Computed values

PET-OMAD-S (machine-learned potential) run on BSi2P in I-42d finished: lowest optical phonon at the zone centre (negative if imaginary) = 196.4 cm⁻¹
SevenNet-0 (machine-learned potential) run on Mo1 N2 Nb1 in Pmc2_1 finished: lowest optical phonon at the zone centre (negative if imaginary) = 110.6 cm⁻¹
CHGNet 0.3.0 (machine-learned potential) run on VS in Pnma, +1% biaxial strain in the (001) plane, other dimensions held finished: lowest optical phonon at the zone centre (negative if imaginary) = 104.8 cm⁻¹
HSE06 run on Ag1 Ga2 Na1 Te4 in I-4, -0.75% biaxial strain in the (001) plane finished: lowest optical phonon at the zone centre (negative if imaginary) = 28.83 cm⁻¹
r2SCAN run on Cd1 Cl2 F2 Rb2 in I4/mmm, at 6 GPa finished: lowest optical phonon at the zone centre (negative if imaginary) = 62.57 cm⁻¹, mean electronic relative permittivity = 2.678, long-wavelength refractive index (mean over directions) = 1.637, birefringence (extraordinary less ordinary index) = 0.060
MACE-MPA-0 (machine-learned potential) run on Cd8 S6 Se1 Te1 in Pm finished: lowest optical phonon at the zone centre (negative if imaginary) = 35.38 cm⁻¹
PBEsol run on CdZn2S3 in Cc, at 8 GPa finished: lowest optical phonon at the zone centre (negative if imaginary) = 41.52 cm⁻¹, mean electronic relative permittivity = 6.204, long-wavelength refractive index (mean over directions) = 2.491
SevenNet-0 (machine-learned potential) run on LaAuPd2 in R3m, on the lattice of LaAuCu2 finished: lowest optical phonon at the zone centre (negative if imaginary) = 48.74 cm⁻¹
r2SCAN run on C1 Ca2 Ge2 Os2 in C2/m finished: lowest optical phonon at the zone centre (negative if imaginary) = 104.8 cm⁻¹
SG4 run on Ni1 Rh4 in I4/m finished: lowest optical phonon at the zone centre (negative if imaginary) = 165.0 cm⁻¹
r2SCAN run on As1 Ga2 In3 P4 in Imm2, -1% biaxial strain in the (001) plane finished: lowest optical phonon at the zone centre (negative if imaginary) = 51.87 cm⁻¹
PBEsol run on Cd1 In2 O6 Si1 in R3, +0.75% biaxial strain in the (0001) plane finished: lowest optical phonon at the zone centre (negative if imaginary) = 95.85 cm⁻¹, mean electronic relative permittivity = 4.799, long-wavelength refractive index (mean over directions) = 2.191, birefringence (extraordinary less ordinary index) = -0.070
PBEsol run on Ta2 Zr3 in Fmmm, on the lattice of Ta2Nb3 finished: lowest optical phonon at the zone centre (negative if imaginary) = 27.64 cm⁻¹
r2SCAN run on Ga3AlSb4 in Amm2 finished: lowest optical phonon at the zone centre (negative if imaginary) = 45.74 cm⁻¹
r2SCAN run on Cu1 Si1 Sn2 Sr1 in I4mm finished: lowest optical phonon at the zone centre (negative if imaginary) = 86.25 cm⁻¹
PBEsol run on As2 Hg3 In3 P1 Se3 in Cm, +3% biaxial strain in the (010) plane finished: lowest optical phonon at the zone centre (negative if imaginary) = 29.92 cm⁻¹
PET-OMat-S (machine-learned potential) run on Ni1 Pd1 Ti2 in P4mm finished: lowest optical phonon at the zone centre (negative if imaginary) = 120.8 cm⁻¹
AM05 run on Cu3N in Pm-3m finished: lowest optical phonon at the zone centre (negative if imaginary) = 89.99 cm⁻¹
SevenNet-l3i5 (machine-learned potential) run on In3AlP3Sb in Cm finished: lowest optical phonon at the zone centre (negative if imaginary) = 46.13 cm⁻¹
r2SCAN run on Al2 As1 Ga1 In1 P3 in Cm finished: lowest optical phonon at the zone centre (negative if imaginary) = 96.98 cm⁻¹, mean electronic relative permittivity = 8.702, long-wavelength refractive index (mean over directions) = 2.950
rVV10 run on C18H14O2Se2 in P-1 finished: lowest optical phonon at the zone centre (negative if imaginary) = 43.38 cm⁻¹
r2SCAN run on SrGeS2 in R-3m finished: lowest optical phonon at the zone centre (negative if imaginary) = -74.64 cm⁻¹
PBEsol run on tetragonal AgInS2, -1% uniaxial strain along [100] finished: lowest optical phonon at the zone centre (negative if imaginary) = 33.07 cm⁻¹
PBEsol+D3(BJ) run on CdCl2-type MgCl2 finished: lowest optical phonon at the zone centre (negative if imaginary) = 164.2 cm⁻¹
PBEsol run on Nb11 Os1 in Immm finished: lowest optical phonon at the zone centre (negative if imaginary) = 114.9 cm⁻¹
r2SCAN run on Co1 Ni3 in R-3m finished: lowest optical phonon at the zone centre (negative if imaginary) = 106.2 cm⁻¹
PBEsol run on Cs1 F6 Li1 Zn1 in P312 finished: lowest optical phonon at the zone centre (negative if imaginary) = 61.24 cm⁻¹
CHGNet 0.3.0 (machine-learned potential) run on In4N2PSb in P3m1, -3% biaxial strain in the (0001) plane (remark: doubtful: it relaxed to a cell whose proportions differ from the given one's by over 8%) finished: lowest optical phonon at the zone centre (negative if imaginary) = 14.68 cm⁻¹
r2SCAN run on high-pressure clinoenstatite (MgSiO3) in C2/c, -0.75% biaxial strain in the (001) plane finished: lowest optical phonon at the zone centre (negative if imaginary) = 171.0 cm⁻¹
PBEsol run on Al2 In1 N4 Sc1 in P2/m, at 6 GPa finished: lowest optical phonon at the zone centre (negative if imaginary) = 162.3 cm⁻¹, mean lattice thermal conductivity at 300 K = 18.13 W/(m K), mean lattice thermal conductivity at 300 K with a single isotope of each element = 18.15 W/(m K)
r2SCAN run on Cu2ZnSiS4 in Pc, +1% uniaxial strain along [100] finished: lowest optical phonon at the zone centre (negative if imaginary) = 70.24 cm⁻¹, mean electronic relative permittivity = 6.740, long-wavelength refractive index (mean over directions) = 2.596
r2SCAN run on Ag2 Pb1 Se2 in P-3m1 finished: lowest optical phonon at the zone centre (negative if imaginary) = 42.48 cm⁻¹